Computed values

When a neutral Sc_Co center in CoIn5Sc in P4/mmm (28-atom supercell, elemental reference states) is calculated with r2SCAN+rVV10, the E_form is 0.9 eV.
We ran WC on BiCuO4 in Cmmm and found that its N(E) within ~0.2 eV of E_F is 0.399 states/eV per atom.
When trinickel silicide (Ni3Si) in Pm-3m is calculated with HSE06+D3, the V/N is 10 A^3/atom.
We ran r2SCAN on Sc2HfN2 in Immm and found that its total magnetic moment per atom is 0.0 Bohr magnetons per atom.
When La3Pt5Si in Imma is calculated with r2SCAN, the density of states at the Fermi level with spin-orbit coupling is 0.49 per eV per atom and the cohesive energy E_c including the spin-orbit interaction is 5.82 eV atom⁻¹.
We ran r2SCAN on InS2Ti in C2/m and found that its enthalpy of formation is -1.2 eV atom⁻¹.
We ran r2SCAN on As2NbPd in Pnma and found that its ε_1 at 633 nm is 4.1 and its Im(ε) at 633 nm is 19.
We ran r2SCAN+U+rVV10 on Cl12FeFr4Sb in P4/mmm and found that its effective hole mass parallel to the ab plane is 2.4 mₑ.